When rhombohedral K2Sn2O3 is calculated with rev-vdW-DF2, the total spin moment is 0.00 μB/formula unit.
We ran r²SCAN on Ir2Co5 (space group C2/m) (remark: doubtful: two programs disagree under PBEsol) and found that its magnetic moment is 11.58 μB per formula unit.
We ran HSE06 on EuLiTeH (space group P4/nmm) (remark: another spin order may be lower) and found that its net magnetic moment per formula unit is 7.0 μB.
When LaCo5P3 (space group Cmcm) is calculated with r²SCAN, the net magnetic moment is 3.22 μB/formula unit.
When Hf4WCr (space group P4/mmm) is calculated with optB86b-vdW+SOC (remark: another spin order may be lower), the total spin moment is 1.57 μB per formula unit.
We ran PBEsol on Ti7Pd9Sb9 (space group C2) and found that its magnetic moment is 0.00 μB/formula unit.
We ran r²SCAN on Co2NiSn6 (space group Immm) and found that its magnetic moment is 0.00 μB/formula unit.
We ran optB88-vdW on Pb2NiN2 (space group Fmmm) and found that its total spin moment is 0.00 μB/formula unit.